Computed values

| Crystal | Symmetry | Theory | Result |
|---|---|---|---|
| trigonal In2 Mg1 Sr1 Zn2 | P-3m1, #164 | r²SCAN | volume of the conventional unit cell (6 atoms) 142.2 Å³ |
| orthorhombic O4 Sn1 Ti1 | Pnc2, #30 | r²SCAN | volume of the conventional unit cell 133.2 Å³; number of formula units Z 2 |
| monoclinic Ga3 Tl5 | C2/m, #12 | GGA-PBEsol | unit cell volume (16 atoms) 397.9 Å³ |
| cubic Ga4 N3 P1 | P-43m, #215 | r²SCAN | volume of the unit cell 106.9 Å³; number of atoms in the cell 8; volume per atom 13.36 Å³ |
| BaGaGe5 | C2 | GGA-PBEsol | unit cell volume 342.6 Å³; number of atoms in the cell 14; volume per atom 24.47 Å³ |
| TiPt2Al5 | I4/mmm | GGA-PBEsol | unit cell volume (Z = 2) 240.3 Å³ |
| CuInSiS4 | I-4 | GGA-PBEsol | conventional cell volume (14 atoms) 296.3 Å³ |
| molybdite (MoO3) | - | rVV10 | unit cell volume (Z = 4) 206.7 Å³ |
| monoclinic Au2 Ge2 Rh2 S1 Se7 | Cm, #8 | HSE | volume of the unit cell (28 atoms) 588.2 Å³ |
| tetragonal Cd2 S1 Te1 | P-4m2, #115 | GGA-PBEsol | volume of the unit cell 116.6 Å³; number of formula units Z 1 |
| rhombohedral Br6 Ca1 In2 Pb1 | R3, #146 | GGA-PBEsol | unit cell volume (hexagonal axes) 1065 Å³; number of formula units Z 3 |
| rhombohedral Ge3 Pb2 | R3m, #160 | GGA-PBEsol | unit-cell volume (hexagonal axes) 895.3 Å³; number of formula units Z 6; volume per atom 29.84 Å³ |
| orthorhombic O5 Sb2 | Cmcm, #63 | SevenNet-0 (machine-learned potential) | cell volume V (Z = 4) 400.2 Å³ |
| CaMgAuAl | Cmc21 | r2SCAN+SOC | unit cell volume (16 atoms) 347.2 Å³; volume per atom 21.70 Å³ |
| HfRh4Zn2Si | P4/mmm | HSE | volume of the conventional unit cell 111.1 Å³; number of atoms in the cell 8 |
| cubic Cu1 F6 Ni1 Rb1 | F-43m, #216 | r²SCAN | unit cell volume 475.6 Å³; number of atoms in the cell 36 |
| tetragonal C4 Ge2 Si1 Sn1 | I-4, #82 | r²SCAN | cell volume V (16 atoms) 198.9 Å³ |
| tetragonal Ir2 Ru1 | I4/mmm, #139 | GGA-PBEsol | volume of the unit cell 82.77 Å³; number of formula units Z 2 |
| rhombohedral Be1 F2 Li2 O1 | R3m, #160 | PBE0 | unit cell volume (hexagonal axes, Z = 3) 136.1 Å³ |
| rhombohedral Pb1 Rh3 Sr2 | R-3m, #166 | r²SCAN | volume of the unit cell (hexagonal axes, 18 atoms) 380.3 Å³ |
| tetragonal Li1 Na1 S1 | P4/nmm, #129 | r2SCAN+rVV10 | volume of the unit cell (6 atoms) 103.3 Å³ |
| monoclinic Ba2 Ge1 Se2 Te2 | P21/m, #11 | r2SCAN+rVV10 | volume of the unit cell (Z = 2) 474.6 Å³ |
| monoclinic Ag1 Cu5 I6 | Pm, #6 | GGA-PBE | unit-cell volume 351.9 Å³; number of atoms in the cell 12; volume per atom 29.33 Å³ |
| rhombohedral Mo6 S6 Se2 Sn1 | R-3, #148 | r²SCAN | volume of the unit cell (hexagonal axes, 45 atoms) 877.0 Å³ |
| tetragonal Nb1 O6 Pb2 Sn1 | P4/mmm, #123 | MACE-MPA-0 (machine-learned potential) | volume of the unit cell 140.3 Å³; number of formula units Z 1 |
| Ca2La2Al3GaSi4 | Cm | HSE | cell volume 539.3 Å³; number of formula units Z 2 |
| orthorhombic Bi2 Ca1 Sr1 Zn1 | Cmc21, #36 | r2SCAN+rVV10 | volume of the conventional unit cell 615.6 Å³; number of formula units Z 4 |
| tetragonal Al5 Ni4 Pt1 | P4/m, #83 | r²SCAN | unit cell volume 122.7 Å³; number of atoms in the cell 10 |
| tetragonal Cu1 Pt5 | P4/mmm, #123 | GGA-PBEsol | unit cell volume (Z = 1) 86.58 Å³ |
| cubic SrSi2 | - | GGA-PBEsol | unit cell volume (Z = 4) 273.7 Å³; volume per atom 22.81 Å³ |
| rhombohedral As1 Cs3 | R-3, #148 | r2SCAN+rVV10 | volume of the unit cell (hexagonal axes) 6698 Å³; number of formula units Z 18 |
| rock-salt EuS | Fm-3m, #225 | GGA-PBEsol | unit cell volume 187.8 Å³; number of atoms in the cell 8 |